According to r²SCAN, WSi2 on GaN(10-10) has an energy per unit interface area of 1.94 J/m2.